First-principles data

Within PBEsol with the coupling to phonons, Pb3Sn (space group P63/m) (remark: relaxed again into space group P6_3/mmc) is found to have a Sommerfeld coefficient γ of 11.40 mJ/(mol K²).
SnVTiC (space group P63mc) was studied in PBEsol with the coupling to phonons, where its Sommerfeld coefficient γ equals 9.52 mJ/(mol K²).
SnBiSe3 (space group P21/m) was studied in PBEsol with the coupling to phonons, where its Sommerfeld coefficient γ equals 6.82 mJ/(mol K²).
InNb4C2 (space group Cmcm) was studied in PBEsol with the coupling to phonons, where its Sommerfeld coefficient γ equals 13.09 mJ/(mol K²).
Within PBEsol with the coupling to phonons, ScMg2O3 (space group Immm) is found to have a Sommerfeld coefficient γ of 4.01 mJ/(mol K²).